Calculated properties

We ran r²SCAN on SrNiSn (P4/nmm) and found that its worst-axis ρ0λ is 41.5 ×10⁻¹⁶ Ω m².

We ran r²SCAN on LaMg4Pd (Pmma) and found that its worst-axis ρ0λ is 23.8 ×10⁻¹⁶ Ω m².